Calculated properties

Formula, Space group, Method, Volume [Å³ per atom]
Ba3Br2In2Sn2, P63/mmc, DFT-PBEsol, 34.3